Simulation summary

Within PET-OMAD-S (machine-learned potential), Rb3KCa2Pb2 (Pm) is found to have a unit cell volume of 393.9 Å³ and a number of formula units Z of 1. Within PBEsol, NpIr2Si2 (neptunium iridium silicide) (P4/nmm) (remark: not the ground state) is found to have a unit cell volume (Z = 2) of 163.4 Å³. AuPd2InSn2 (P-3m1) was studied in PBEsol, where its unit cell volume equals 116.2 Å³ and its number of formula units Z equals 1. Cu2PtSi (I4/mcm) was studied in r2SCAN, where its unit cell volume (16 atoms) equals 204.3 Å³.